First-principles data

Crystal & Symmetry & Method & Result \\
\hline
LiEu4B3N6 & Im-3m & DFT-r2SCAN & highest NQR line (N) 0.242 MHz \\
Fr2NaSbCl6 & Fm-3m & r2SCAN+rVV10 & highest NQR line (Cl) 10.2 MHz \\
Cs2AgLuBr6 & Fm-3m, no. 225 & r2SCAN+rVV10 & highest NQR line (Br) 56.0 MHz \\
SrMgSb2 & Pnma & r2SCAN+rVV10 & highest NQR line (Mg) 0.087 MHz \\
Cs2LiGdI6 & Fm-3m & r2SCAN+rVV10 & highest NQR line (I) 71.9 MHz \\
Fr2KLaCl6 & Fm-3m, no. 225 & r2SCAN+rVV10 & highest NQR line (Cl) 0.407 MHz \\